According to r²SCAN+rVV10, Sb-121 Mossbauer data on TlCs2SbBr6 in P21/c has an isomer shift (IS) at the Sb site relative to InSb of -9.51 mm/s, a quadrupolar coupling constant at the Sb nucleus of -0.24 mm/s, an electric field gradient (EFG) Vzz at antimony nuclei of 0.55 ×10²¹ V/m² and a ηQ(Sb) of 0.77. At the r2SCAN level, Sb-121 Mossbauer data on CoFeTi2Sb2 in P-4m2 shows an isomer shift (IS) at the Sb site relative to InSb of 2.90 mm/s, a quadrupolar coupling constant at the Sb nucleus of 1.18 mm/s, an electric field gradient (EFG) Vzz at antimony nuclei of -2.69 ×10²¹ V/m² and a ηQ(Sb) of 0.51. According to r²SCAN+rVV10, Sb-121 Mossbauer data on Cr2Na3SbTe6 in C2/m has an isomer shift (IS) at the Sb site relative to InSb of -6.84 mm/s, a quadrupolar coupling constant at the Sb nucleus of -0.51 mm/s, an electric field gradient (EFG) Vzz at antimony nuclei of 1.17 ×10²¹ V/m² and a ηQ(Sb) of 0.32. At the r2SCAN level, Sb-121 Mossbauer data on Pd2LaSb in R-3m shows an isomer shift (IS) at the Sb site relative to InSb of 2.23 mm/s, a quadrupolar coupling constant at the Sb nucleus of 4.57 mm/s, an electric field gradient (EFG) Vzz at antimony nuclei of -10.4 ×10²¹ V/m² and a ηQ(Sb) of 0.00. According to r2SCAN, Sb-121 Mossbauer data on ZnPd7Sb2As2 in I4/mmm has an isomer shift (IS) at the Sb site relative to InSb of -1.56 mm/s, a quadrupolar coupling constant at the Sb nucleus of 3.01 mm/s, an electric field gradient (EFG) Vzz at antimony nuclei of -6.86 ×10²¹ V/m² and a ηQ(Sb) of 0.00. According to r2SCAN, the 121Sb Mössbauer spectrum of Ni2Fe3Sb(PO4)6 in R3 has an isomer shift (IS) at the Sb site relative to InSb of 9.45 mm/s, a quadrupolar coupling constant at the Sb nucleus of 0.03 mm/s, an electric field gradient (EFG) Vzz at antimony nuclei of -0.063 ×10²¹ V/m² and a ηQ(Sb) of 0.00. According to r²SCAN+rVV10, Sb-121 Mossbauer data on SbOF3 in Immm has an isomer shift (IS) at the Sb site relative to InSb of 9.63 mm/s, a quadrupolar coupling constant at the Sb nucleus of -14.70 mm/s, an electric field gradient (EFG) Vzz at antimony nuclei of 33.5 ×10²¹ V/m² and a ηQ(Sb) of 0.15. At the r²SCAN+rVV10 level, the 121Sb Mössbauer spectrum of Ba3Sr3Sb2As4 in P-62m shows an isomer shift (IS) at the Sb site relative to InSb of 0.51 mm/s, a quadrupolar coupling constant at the Sb nucleus of -19.87 mm/s, an electric field gradient (EFG) Vzz at antimony nuclei of 45.3 ×10²¹ V/m² and a ηQ(Sb) of 0.00. According to r²SCAN+rVV10, Sb-121 Mossbauer data on rock-salt lanthanum antimonide in Fm-3m has an isomer shift (IS) at the Sb site relative to InSb of 1.05 mm/s and a quadrupolar coupling constant at the Sb nucleus of 0.00 mm/s. At the r²SCAN+rVV10 level, the 121Sb Mössbauer spectrum of La6GeSb2Se3 in C2/m shows an isomer shift (IS) at the Sb site relative to InSb of 1.16 mm/s, a quadrupolar coupling constant at the Sb nucleus of -0.84 mm/s, an electric field gradient (EFG) Vzz at antimony nuclei of 1.91 ×10²¹ V/m² and a ηQ(Sb) of 0.45. According to r2SCAN, Sb-121 Mossbauer data on AgPt14Sb in Cmmm has an isomer shift (IS) at the Sb site relative to InSb of 1.05 mm/s, a quadrupolar coupling constant at the Sb nucleus of -1.80 mm/s, an electric field gradient (EFG) Vzz at antimony nuclei of 4.11 ×10²¹ V/m² and a ηQ(Sb) of 0.25. At the r²SCAN+rVV10 level, Sb-121 Mossbauer data on Y4SbAs2P in P2/m shows an isomer shift (IS) at the Sb site relative to InSb of 1.40 mm/s, a quadrupolar coupling constant at the Sb nucleus of 0.47 mm/s, an electric field gradient (EFG) Vzz at antimony nuclei of -1.08 ×10²¹ V/m² and a ηQ(Sb) of 0.85.